## rhombohedral Mg2FeSbO6 [R3], evaluated at temperature T = 300 K
r2SCAN+U results
median free path (heat carriers): 69 nm
median speed (heat carriers): 4.1 km/s
median lifetime (heat carriers): 14 ps

## hexagonal Nb2Mo3N5 [P-6m2], at the lattice parameters of W2Mo3N5
DFT-r2SCAN results
resistivity at 300 K: 68 μΩ cm

## Mg3Zn3SnO8 [C2/m]
SevenNet-l3i5 (machine-learned potential) results
lowest optical phonon at the zone centre (negative if imaginary): 52.61 cm⁻¹

## orthorhombic Y4GeO8 [Pnma]
DFT-HSE06 results
theoretical least direct gap: 5.01 eV
theoretical band gap with spin-orbit coupling: 5.01 eV